Computed values

Calculations on CaNiAl<sub>6</sub> (space group P4/mmm, No. 123) with r2SCAN meta-GGA yield an imaginary part of the dielectric constant due to interband transitions at 3 eV of 21 and an imaginary part of the dielectric constant due to interband transitions at 5 eV of 5.3. With r2SCAN+rVV10, we obtain for Al2Si4O10(O2) (space group P-1) a V/N of 11.9 Å3/atom. With r2SCAN meta-GGA, we obtain for Na<sub>2</sub>EuF<sub>6</sub> (space group Amm2, No. 38) a calculated lowest direct bandgap of 0.11 eV. Calculations on hexagonal Hf (0001)/hexagonal WS<sub>2</sub> (0001) with r2SCAN+rVV10 (remark: this method failed a lab check: work of separation) yield an interface separation energy of 2.22 J/m2.